Computed values

At the r2SCAN+rVV10 level, CaYbInS4 (Pnma) (at 600 K) shows a median phonon MFP for thermal transport of 36 nm, a median group velocity vg of the heat carriers of 1.9 km/s and a median τ of heat-carrying phonons of 15 ps.
At the DFT (r2SCAN) level, CaBiO2Cl (No. 11) (300 K) shows a median phonon MFP for thermal transport of 17 nm, a median group velocity vg of the heat carriers of 2.0 km/s and a median τ of heat-carrying phonons of 8.8 ps.
According to r2SCAN+rVV10, GeSeS (No. 25) (600 K) has a median phonon MFP for thermal transport of 17 nm, a median group velocity vg of the heat carriers of 3.6 km/s and a median τ of heat-carrying phonons of 4.8 ps.
According to DFT (r2SCAN), W2N (ditungsten nitride) (No. 194) (300 K) has a median phonon MFP for thermal transport of 140 nm, a median group velocity vg of the heat carriers of 2.2 km/s and a median τ of heat-carrying phonons of 49 ps.
According to DFT (r2SCAN), half-Heusler ScPtBi (300 K) has a median phonon MFP for thermal transport of 87 nm, a median group velocity vg of the heat carriers of 1.8 km/s and a median τ of heat-carrying phonons of 51 ps.
At the r2SCAN+U+rVV10 level, FeBAs2O6 (No. 15) (300 K) shows a median phonon MFP for thermal transport of 12 nm, a median group velocity vg of the heat carriers of 2.1 km/s and a median τ of heat-carrying phonons of 5.4 ps.
According to r2SCAN+U, Ba3Fe2O6 (No. 139) (600 K) has a median phonon MFP for thermal transport of 16 nm, a median group velocity vg of the heat carriers of 2.8 km/s and a median τ of heat-carrying phonons of 4.9 ps.
At the DFT (r2SCAN) level, ordered MgSe0.75S0.25 (No. 221) (300 K) shows a median phonon MFP for thermal transport of 430 nm, a median group velocity vg of the heat carriers of 3.3 km/s and a median τ of heat-carrying phonons of 160 ps.
According to DFT (r2SCAN), Gd5As2O10I (No. 12) (300 K) has a median phonon MFP for thermal transport of 14 nm, a median group velocity vg of the heat carriers of 2.3 km/s and a median τ of heat-carrying phonons of 6.0 ps.
According to DFT (r2SCAN), Ga2Si2O7 (No. 14) (600 K) has a median phonon MFP for thermal transport of 33 nm, a median group velocity vg of the heat carriers of 3.7 km/s and a median τ of heat-carrying phonons of 8.2 ps.
At the DFT (r2SCAN) level, Cd2OS (No. 122) (300 K) shows a median phonon MFP for thermal transport of 39 nm, a median group velocity vg of the heat carriers of 1.7 km/s and a median τ of heat-carrying phonons of 22 ps.
At the DFT (r2SCAN) level, SrEr2S4 (No. 62) (600 K) shows a median phonon MFP for thermal transport of 18 nm, a median group velocity vg of the heat carriers of 2.2 km/s and a median τ of heat-carrying phonons of 6.0 ps.